Calculated properties

VMnAl2 (F-43m) / DFT-PBEsol / bulk modulus: 178 GPa
RuP3O9 (P-1) / DFT-r2SCAN / bulk modulus: 26 GPa
GaTi7N8 (Fm-3m) / DFT-r2SCAN / bulk modulus: 288 GPa
C2H6NiO6 (P2_1/c) / r2SCAN+U+rVV10 / bulk modulus: 36 GPa